Computed values

## monoclinic gallium oxide, Cr_i defect
r²SCAN with HSE06 band edges results
remark: further charges may be stable
unpaired electrons (charge +4): 2
unpaired electrons (charge +3): 3
unpaired electrons (charge +1): 5
unpaired electrons (charge 0): 4